{"compound": "ordered Cd0.5Zn0.5S", "space_group": "Cm", "method": "r2SCAN", "volume of the conventional unit cell [Å³]": 356.4, "number of atoms in the cell": 16}
{"compound": "CuAuTe2Se2", "space_group": "P2/c", "method": "r2SCAN", "volume of the conventional unit cell [Å³]": 298.4, "number of formula units Z": 2}
{"compound": "CsNaOsO4", "space_group": "I-4", "method": "r²SCAN+D3(BJ)", "volume of the conventional unit cell (Z = 2) [Å³]": 319.5, "volume per atom [Å³]": 22.82}
{"compound": "Ti2Be3Si", "space_group": "P63/mmc", "method": "r2SCAN", "volume of the conventional unit cell (12 atoms) [Å³]": 138.1}
{"compound": "PtZr2S3Se3", "space_group": "P3m1", "method": "MACE-MPA-0+D3(BJ) (machine-learned potential)", "volume of the conventional unit cell [Å³]": 197.0, "number of formula units Z": 1}
{"compound": "HfTi3Si4", "space_group": "Pmmm", "method": "PBEsol", "volume of the conventional unit cell [Å³]": 118.7, "number of formula units Z": 1}
{"compound": "CsCl-type RhAl", "method": "r2SCAN", "volume of the conventional unit cell (Z = 1) [Å³]": 26.40}
{"compound": "Cs3AuSe", "space_group": "Cmcm", "method": "PBE", "volume of the conventional unit cell (20 atoms) [Å³]": 1079}
{"compound": "Sc3AuGa2AlGe2", "space_group": "Amm2", "method": "PET-OMAD-S (machine-learned potential)", "volume of the conventional unit cell (18 atoms) [Å³]": 317.6, "volume per atom [Å³]": 17.64}
{"compound": "Zn4O3Te", "space_group": "I-42m", "method": "PBEsol", "volume of the conventional unit cell [Å³]": 236.3, "number of atoms in the cell": 16}
{"compound": "MgZnO2", "space_group": "C2/m", "method": "r²SCAN+D3(BJ)", "volume of the conventional unit cell [Å³]": 150.2, "number of formula units Z": 4}
{"compound": "CsIrTe2", "space_group": "P63/mmc", "method": "rSCAN", "volume of the conventional unit cell [Å³]": 246.7, "number of atoms in the cell": 8, "volume per atom [Å³]": 30.84}
{"compound": "Tb9Mo4Fe", "space_group": "P63/mmc", "method": "PBE", "volume of the conventional unit cell [Å³]": 675.4, "number of atoms in the cell": 28}
{"compound": "Zr2AlC MAX phase", "space_group": "P63/mmc", "method": "MACE-MPA-0 (machine-learned potential)", "volume of the conventional unit cell (Z = 2) [Å³]": 138.1}
{"compound": "YAuLi", "space_group": "Cm", "method": "r²SCAN+SOC", "volume of the conventional unit cell (12 atoms) [Å³]": 244.6, "volume per atom [Å³]": 20.38}
{"compound": "Na3Ca2TaO6", "space_group": "Fddd", "method": "r2SCAN", "volume of the conventional unit cell [Å³]": 1218, "number of formula units Z": 8}
{"compound": "Zr2OsCo", "space_group": "R-3m", "method": "PBEsol", "remark": "not the ground state", "volume of the conventional unit cell (hexagonal axes, 12 atoms) [Å³]": 197.8}
{"compound": "ordered TiSe0.5S0.5", "space_group": "Pmm2", "method": "LDA", "volume of the conventional unit cell (4 atoms) [Å³]": 60.31}
{"compound": "HfMoN", "space_group": "P4/nmm", "method": "r2SCAN", "volume of the conventional unit cell (Z = 2) [Å³]": 78.84, "volume per atom [Å³]": 13.14}
{"compound": "TiNiGe2", "space_group": "Pmn21", "method": "PBEsol", "volume of the conventional unit cell [Å³]": 114.5, "number of atoms in the cell": 8}
{"compound": "Cs2SeI4", "space_group": "I4/mmm", "method": "optB88-vdW", "volume of the conventional unit cell (Z = 2) [Å³]": 713.6, "volume per atom [Å³]": 50.97}
{"compound": "NbNF2", "space_group": "P4mm", "method": "HSE06", "volume of the conventional unit cell [Å³]": 68.20, "number of atoms in the cell": 4}
{"compound": "WMo", "space_group": "C2/m", "method": "EAM (force field)", "volume of the conventional unit cell [Å³]": 253.0, "number of formula units Z": 8}
{"compound": "SrCuPH", "space_group": "P4/nmm", "method": "r²SCAN+rVV10", "volume of the conventional unit cell (Z = 2) [Å³]": 132.0, "volume per atom [Å³]": 16.50}
{"compound": "cubic BaPbO3", "space_group": "Pm-3m", "method": "MS-B86bl", "volume of the conventional unit cell (5 atoms) [Å³]": 82.15, "volume per atom [Å³]": 16.43}
{"compound": "Sc6Ni5Al", "space_group": "Cmmm", "method": "r2SCAN", "volume of the conventional unit cell (24 atoms) [Å³]": 390.0}
{"compound": "Fe15ZnAl4", "space_group": "P4/mmm", "method": "r2SCAN", "volume of the conventional unit cell [Å³]": 241.4, "number of formula units Z": 1}
{"compound": "Zr2TaNbSi4", "space_group": "P2/m", "method": "PET-OMAD-S (machine-learned potential)", "volume of the conventional unit cell [Å³]": 141.3, "number of atoms in the cell": 8}
{"compound": "Rh4Co", "space_group": "I4/m", "method": "SevenNet-0 (machine-learned potential)", "volume of the conventional unit cell (10 atoms) [Å³]": 136.4}
{"compound": "CrB-type TaB", "method": "BEEF-vdW", "volume of the conventional unit cell [Å³]": 90.92, "number of atoms in the cell": 8}
{"compound": "SiO2", "space_group": "Fd-3m", "method": "MACE-MPA-0 (machine-learned potential)", "volume of the conventional unit cell [Å³]": 415.0, "number of atoms in the cell": 24, "volume per atom [Å³]": 17.29}
{"compound": "ZrVSi", "space_group": "P4/nmm", "method": "OFR2", "volume of the conventional unit cell [Å³]": 96.49, "number of atoms in the cell": 6}